Simulation summary

Calculations on ZnMnTeO₆ [No. 149] with r²SCAN+U yield a volume of 11 Å³/atom.